Within r²SCAN+U, triclinic AgNi(SO₄)₂ [#2] (300 K) is found to have a median speed (heat carriers) of 2.1 km/s. Within r²SCAN, tetragonal Pr₂O₂Te [#139] (600 K) is found to have a median speed (heat carriers along the worst direction) of 1.8 km/s and a median lifetime (heat carriers along the worst direction) of 6.8 ps. Within r²SCAN, orthorhombic PbZrS₃ [#62] (300 K) is found to have a median speed (heat carriers along the worst direction) of 1.2 km/s and a median lifetime (heat carriers along the worst direction) of 32 ps. rhombohedral Sn₃W(PO₄)₆ [#146] (300 K) was studied in r²SCAN, where its median speed (heat carriers) equals 2.4 km/s. monoclinic ordered Zr₀.₅Ti₀.₅S₃ [#6] (300 K) was studied in r²SCAN+rVV10, where its median speed (heat carriers along the worst direction) equals 2.1 km/s and its median lifetime (heat carriers along the worst direction) equals 58 ps. Within r²SCAN+rVV10, monoclinic MgZrSe₃ [#11] (600 K) is found to have a median speed (heat carriers along the best direction) of 1.6 km/s and a median lifetime (heat carriers along the best direction) of 2.7 ps. γ-GeSe [P63mc] (at 600 K) was studied in r²SCAN+rVV10, where its median speed (heat carriers along the best direction) equals 1.7 km/s and its median lifetime (heat carriers along the best direction) equals 5.8 ps. MnZrSe3 [P21/m] (at 600 K) was studied in r²SCAN+rVV10, where its median speed (heat carriers along the worst direction) equals 1.4 km/s and its median lifetime (heat carriers along the worst direction) equals 5.8 ps. Within r²SCAN+U+rVV10, CrCl3 [C2/m] (at 300 K) is found to have a median speed (heat carriers along the worst direction) of 1.5 km/s and a median lifetime (heat carriers along the worst direction) of 17 ps. monoclinic Lu(OH)₂Cl [#11] (300 K) was studied in r²SCAN+rVV10, where its median speed (heat carriers along the best direction) equals 1.9 km/s and its median lifetime (heat carriers along the best direction) equals 6.9 ps. trigonal BaSnTeO₆ [#163] (300 K) was studied in r²SCAN, where its median speed (heat carriers along the best direction) equals 2.0 km/s and its median lifetime (heat carriers along the best direction) equals 12 ps. Ba2ZnSnS5 [Cmc21] (at 600 K) was studied in r²SCAN+rVV10, where its median speed (heat carriers along the worst direction) equals 1.8 km/s and its median lifetime (heat carriers along the worst direction) equals 14 ps. Within r²SCAN, Sr2NH [R-3m] (at 300 K) is found to have a median speed (heat carriers along the worst direction) of 2.0 km/s and a median lifetime (heat carriers along the worst direction) of 60 ps. Within r²SCAN, yavapaiite-type BaGe(PO₄)₂ (300 K) is found to have a median speed (heat carriers along the worst direction) of 1.9 km/s and a median lifetime (heat carriers along the worst direction) of 5.4 ps. Within r²SCAN, monoclinic AgSc(SeO₄)₂ [#12] (300 K) is found to have a median speed (heat carriers along the best direction) of 1.7 km/s. Within r²SCAN+rVV10, Na3Y2ScSe6 [C2/m] (at 600 K) is found to have a median speed (heat carriers along the best direction) of 1.7 km/s and a median lifetime (heat carriers along the best direction) of 4.2 ps.